Simulation summary

Within DFT-LDA, Ag3Cu3In2 in Pmm2 is found to have a volume of the unit cell (8 atoms) of 121.6 Å³.
Rb2K2AuBr2Cl in P2/m was studied in HSE06 hybrid DFT, where its volume of the unit cell (Z = 1) equals 314.0 Å³ and its volume per atom equals 39.25 Å³.
Within SevenNet-l3i5 (machine-learned potential), La2C2O in C2/c is found to have a volume of the unit cell (20 atoms) of 378.3 Å³.
Within r2SCAN+D3(BJ), ordered YOI<sub>0.75</sub>Br<sub>0.25</sub> in Cm is found to have a volume of the unit cell (24 atoms) of 551.9 Å³.
ZrTa<sub>6</sub> in R-3 was studied in vdW-DF-cx, where its volume of the unit cell (hexagonal axes, Z = 3) equals 383.6 Å³ and its volume per atom equals 18.27 Å³.
Within BEEF-vdW, cubic thorium dioxide is found to have a volume of the unit cell (12 atoms) of 179.4 Å³.
ordered TaNSe<sub>0.5</sub>S<sub>0.5</sub> in P4mm was studied in GGA-PBE, where its volume of the unit cell (6 atoms) equals 80.54 Å³ and its volume per atom equals 13.42 Å³.
La<sub>2</sub>MgZrO<sub>6</sub> in R-3 was studied in r2SCAN meta-GGA, where its volume of the unit cell (hexagonal axes) equals 395.7 Å³, its number of atoms in the cell equals 30 and its volume per atom equals 13.19 Å³.